## lanthanum iridium silicide (LaIrSi2) (Cmcm, No. 63)
PBEsol with the coupling to phonons results
electronic specific heat coefficient γ: 6.97 mJ/(mol K²)

## CaLaO(BO3) (Pmm2, No. 25)
r²SCAN results
crystal density: 4.23 g/cm^3
E_compound − E_competing phases: 321 meV atom⁻¹
cohesive energy E_c: 6.37 eV per atom

## ZrSn3Si4S2O14 (Pm, No. 6)
MACE-MPA-0 (machine-learned potential) results
incompressibility: 83 GPa

## YPt2Ga (P63/mmc)
GGA-PBE results
formation enthalpy: -1.05 eV per atom

## hafnium tungsten niobium nitride (HfWNb2N4) (P-6m2, No. 187)
r²SCAN results
C33: 606.0 GPa
C44: 155.3 GPa
Poisson's ratio (Hill): 0.264
isotropic aggregate V_P: 6.974 km/s
transverse wave speed c_T in a polycrystalline solid: 3.947 km/s
Debye temperature derived from elastic moduli: 592.5 K

## In4TiGe3O14 (P21)
r²SCAN results
calculated E_gap: 2.20 eV

## ordered Cs0.5Rb0.5TcCl3 (Fm-3m, No. 225), transition: Néel
r²SCAN+rVV10 fit to orders, Monte Carlo results
antiferromagnetic ordering temperature T_N by total-energy mapping: 652 K

## RbNbO3 (P4/mbm)
r²SCAN+rVV10 results
incompressibility: 109 GPa

## ordered Sn0.25Si0.5Ge0.25 (P3m1, No. 156)
r²SCAN results
remark: doubtful
electronic density of states near the Fermi level (within about 0.4 eV): 0.048 states/eV per atom

## lithium silver chloride (Li3AgCl4) (Pm-3m, No. 221)
PET-OMAD-S (machine-learned potential) results
mean atomic volume: 18.0 A^3/atom

## UO2Cl (Pmma, No. 51)
r²SCAN+rVV10 results
total magnetic moment per atom: 0.00 Bohr magnetons per atom

## intermetallic MgHgZn (P63/mmc, No. 194)
r²SCAN results
formation enthalpy: -0.12 eV per atom